DFT results

Ag7 P1 S6 (P2$_{1}$3), Br$_{\mathrm{S}}$ defect, site 4a at 0.97 0.97 0.97, in the growth that favours it most / r2SCAN with HSE06 band edges / formation energy with Fermi level at valence band top (charge +1): -0.72 eV / formation energy with Fermi level at valence band top (charge -1): 2.95 eV
ordered Ga$_{0.8}$Al$_{0.2}$Sb (R3m), Sb$_{\mathrm{Ga}}$ defect, site 3a at 0 0 0, in the growth that favours it most / r2SCAN+rVV10 with HSE06 band edges (remark: further charges may be stable) / formation energy with Fermi level at valence band top (charge +2): 0.77 eV / formation energy with Fermi level at valence band top (charge +1): 0.99 eV / formation energy with Fermi level at valence band top (charge 0): 1.82 eV
ilmenite-type CaSnO$_{3}$, Cr$_{\mathrm{Sn}}$ defect, in the growth that favours it most / r2SCAN with HSE06 band edges / formation energy with Fermi level at valence band top (charge +2): -2.22 eV / formation energy with Fermi level at valence band top (charge -1): 3.80 eV
Sr(OH)2 (Pnma), interstitial Sr, in the growth that favours it most / r2SCAN with HSE06 band edges (remark: further charges may be stable) / formation energy with Fermi level at valence band top (charge +2): -4.51 eV / formation energy with Fermi level at valence band top (charge 0): 5.53 eV
Ba2 La1 O6 Sb1 (R-3), N$_{\mathrm{O}}$ defect, in the growth that favours it most / r2SCAN with HSE06 band edges / formation energy with Fermi level at valence band top (charge +1): 1.48 eV / formation energy with Fermi level at valence band top (charge 0): 2.96 eV / formation energy with Fermi level at valence band top (charge -1): 5.26 eV
SrBi2O6 (P-31m), Li on Sr's site, in equilibrium with the phases into which the crystal would decompose / r2SCAN with HSE06 band edges / formation energy with Fermi level at valence band top (charge +1): 2.08 eV / formation energy with Fermi level at valence band top (charge -1): 4.08 eV
O8 V2 W1 (Cm), vanadium interstitial, in the growth that favours it most / r2SCAN with HSE06 band edges (remark: further charges may be stable) / formation energy with Fermi level at valence band top (charge +5): -9.81 eV / formation energy with Fermi level at valence band top (charge +4): -7.57 eV
wurtzite-stannite Cu$_{2}$HgGeS$_{4}$ (Pmn2$_{1}$), Al$_{\mathrm{Ge}}$ defect, in the growth that favours it most / r2SCAN with HSE06 band edges / formation energy with Fermi level at valence band top (charge 0): 0.97 eV / formation energy with Fermi level at valence band top (charge -1): 1.02 eV
ordered ZnSe$_{0.25}$S$_{0.75}$ (R3m), S$_{\mathrm{Se}}$ defect, in the growth that favours it most / r2SCAN with HSE06 band edges / formation energy with Fermi level at valence band top (charge +1): 0.40 eV / formation energy with Fermi level at valence band top (charge 0): -0.09 eV
Ir1 O6 Y3 (R-3), Ir$_{\mathrm{Y}}$ defect, in the growth that favours it most / r2SCAN with HSE06 band edges / formation energy with Fermi level at valence band top (charge +1): 1.57 eV / formation energy with Fermi level at valence band top (charge 0): 2.68 eV / formation energy with Fermi level at valence band top (charge -1): 3.80 eV / formation energy with Fermi level at valence band top (charge -2): 5.75 eV / formation energy with Fermi level at valence band top (charge -3): 8.73 eV / formation energy with Fermi level at valence band top (charge -4): 11.01 eV
La1 O9 Ta3 (Pnma), Ta$_{\mathrm{La}}$ defect, in the growth that favours it most / r2SCAN with HSE06 band edges (remark: further charges may be stable) / formation energy with Fermi level at valence band top (charge +2): -4.40 eV / formation energy with Fermi level at valence band top (charge 0): 3.14 eV / formation energy with Fermi level at valence band top (charge -1): 7.20 eV / formation energy with Fermi level at valence band top (charge -2): 11.44 eV / formation energy with Fermi level at valence band top (charge -3): 15.30 eV
ordered In$_{0.5}$Al$_{0.5}$Sb (P-4m2), H$_{\mathrm{i}}$ defect, in the growth that favours it most / r2SCAN+rVV10 with HSE06 band edges / formation energy with Fermi level at valence band top (charge +1): 1.47 eV / formation energy with Fermi level at valence band top (charge -1): 2.30 eV
Ag1 Ba1 F1 Te1 (P4/nmm), Sr$_{\mathrm{Ag}}$ defect, in the growth that favours it most / r2SCAN+rVV10 with HSE06 band edges / formation energy with Fermi level at valence band top (charge +1): 1.32 eV / formation energy with Fermi level at valence band top (charge -1): 5.50 eV / formation energy with Fermi level at valence band top (charge -2): 8.19 eV / formation energy with Fermi level at valence band top (charge -3): 10.84 eV
tungstenite (WS$_{2}$) (P6$_{3}$/mmc), F$_{\mathrm{S}}$ defect, in the growth that favours it most / r2SCAN+rVV10 with HSE06 band edges / formation energy with Fermi level at valence band top (charge +1): 1.08 eV / formation energy with Fermi level at valence band top (charge 0): 1.84 eV / formation energy with Fermi level at valence band top (charge -1): 3.16 eV
Ca3AlN3 (P21/c), Al on N's site, site 4e at 0.34 0.07 0.68, in the growth that favours it most / r2SCAN with HSE06 band edges / formation energy with Fermi level at valence band top (charge +4): -1.23 eV / formation energy with Fermi level at valence band top (charge +3): 0.33 eV / formation energy with Fermi level at valence band top (charge +2): 2.59 eV / formation energy with Fermi level at valence band top (charge +1): 4.76 eV / formation energy with Fermi level at valence band top (charge -1): 9.60 eV / formation energy with Fermi level at valence band top (charge -2): 12.54 eV
rhombohedral LaAlO$_{3}$ (R-3c), V$_{\mathrm{Al}}$ defect, in the growth that favours it most / r2SCAN with HSE06 band edges (remark: further charges may be stable) / formation energy with Fermi level at valence band top (charge -3): 9.01 eV
ordered Sr$_{2.5}$Ca$_{0.5}$AlO$_{4}$F (Fmm2), V$_{\mathrm{Sr}}$ defect, site 8d at 0.17 0 0.34, in the growth that favours it most / r2SCAN with HSE06 band edges (remark: further charges may be stable) / formation energy with Fermi level at valence band top (charge +4): 4.38 eV / formation energy with Fermi level at valence band top (charge +2): 3.79 eV / formation energy with Fermi level at valence band top (charge 0): 3.69 eV / formation energy with Fermi level at valence band top (charge -1): 3.71 eV / formation energy with Fermi level at valence band top (charge -2): 5.24 eV
CuMg2GaSe4 (I-42m), Ho on Cu's site, in the growth that favours it most / r2SCAN with HSE06 band edges (remark: further charges may be stable) / formation energy with Fermi level at valence band top (charge +2): -0.25 eV / formation energy with Fermi level at valence band top (charge 0): 3.22 eV / formation energy with Fermi level at valence band top (charge -1): 6.02 eV / formation energy with Fermi level at valence band top (charge -2): 8.36 eV
O6 Si2 Ti1 (C2/c), V$_{\mathrm{O}}$ defect, site 8f at 0.14 0.49 0.96, in the growth that favours it most / r2SCAN with HSE06 band edges / formation energy with Fermi level at valence band top (charge +2): -5.77 eV / formation energy with Fermi level at valence band top (charge +1): -2.65 eV / formation energy with Fermi level at valence band top (charge 0): 1.72 eV
Ga2 Ge1 O5 (Cmcm), Si$_{\mathrm{Ga}}$ defect, in the growth that favours it most / r2SCAN with HSE06 band edges / formation energy with Fermi level at valence band top (charge +1): -2.31 eV / formation energy with Fermi level at valence band top (charge 0): 2.22 eV
beta-RuP4 (P-1), N on P's site, site 2i at 0.27 0.43 0.45, in the growth that favours it most / r2SCAN with HSE06 band edges (remark: further charges may be stable) / formation energy with Fermi level at valence band top (charge +2): 1.51 eV / formation energy with Fermi level at valence band top (charge 0): 1.87 eV / formation energy with Fermi level at valence band top (charge -1): 3.46 eV / formation energy with Fermi level at valence band top (charge -2): 5.77 eV
Se2 Si1 (P2$_{1}$/c), Al$_{\mathrm{Si}}$ defect, site 4e at 0.36 0.2 0.36, in the growth that favours it most / r2SCAN+rVV10 with HSE06 band edges (remark: further charges may be stable) / formation energy with Fermi level at valence band top (charge 0): 0.75 eV / formation energy with Fermi level at valence band top (charge -1): 1.62 eV
Si2(CN2)N2 (Aea2), Ti on C's site, in equilibrium with the phases into which the crystal would decompose / r2SCAN with HSE06 band edges / formation energy with Fermi level at valence band top (charge -4): 23.23 eV
ZnSnSbAs (Cc), Sb on As's site, in the growth that favours it most / r2SCAN+rVV10 with HSE06 band edges / formation energy with Fermi level at valence band top (charge +1): 0.67 eV / formation energy with Fermi level at valence band top (charge 0): 0.12 eV
In2 Mg2 Se5 (P-3m1), N$_{\mathrm{Se}}$ defect, site 2d at 1/3 2/3 0.82, in the growth that favours it most / r2SCAN+rVV10 with HSE06 band edges (remark: further charges may be stable) / formation energy with Fermi level at valence band top (charge +1): 2.99 eV / formation energy with Fermi level at valence band top (charge 0): 2.71 eV / formation energy with Fermi level at valence band top (charge -1): 3.03 eV
Cd2Si2AsP3 (C2), Cr on Cd's site, in the growth that favours it most / r2SCAN with HSE06 band edges / formation energy with Fermi level at valence band top (charge +2): 0.65 eV / formation energy with Fermi level at valence band top (charge +1): 0.47 eV / formation energy with Fermi level at valence band top (charge 0): 0.82 eV / formation energy with Fermi level at valence band top (charge -1): 2.28 eV
O4 Sc1 Y1 (Cm), V$_{\mathrm{Sc}}$ defect, in equilibrium with the phases into which the crystal would decompose / r2SCAN with HSE06 band edges (remark: further charges may be stable) / formation energy with Fermi level at valence band top (charge -2): 5.88 eV / formation energy with Fermi level at valence band top (charge -3): 8.10 eV
MgGeP2 (I-42d), Sb on Ge's site, in the growth that favours it most / r2SCAN with HSE06 band edges / formation energy with Fermi level at valence band top (charge +1): 0.07 eV / formation energy with Fermi level at valence band top (charge 0): 1.71 eV / formation energy with Fermi level at valence band top (charge -1): 3.55 eV
Ba4 O10 Ti3 (Fmm2), O$_{\mathrm{i}}$ defect, in the growth that favours it most / r2SCAN with HSE06 band edges / formation energy with Fermi level at valence band top (charge +1): 1.97 eV / formation energy with Fermi level at valence band top (charge 0): 2.01 eV / formation energy with Fermi level at valence band top (charge -1): 4.47 eV
La4Si2O7Se3 (I41/amd), N on O's site, site 8e at 0 0.25 0.14, in the growth that favours it most / r2SCAN with HSE06 band edges / formation energy with Fermi level at valence band top (charge -1): 1.88 eV
ordered CaHf$_{0.5}$Zr$_{0.5}$O$_{3}$ (P2$_{1}$/c), Li$_{\mathrm{Ca}}$ defect, in the growth that favours it most / r2SCAN with HSE06 band edges / formation energy with Fermi level at valence band top (charge +2): 0.79 eV / formation energy with Fermi level at valence band top (charge 0): 1.96 eV / formation energy with Fermi level at valence band top (charge -1): 2.93 eV
Ba3 O6 Pt1 Zn1 (R-3c), K$_{\mathrm{Ba}}$ defect, in the growth that favours it most / r2SCAN with HSE06 band edges (remark: further charges may be stable) / formation energy with Fermi level at valence band top (charge -1): 1.22 eV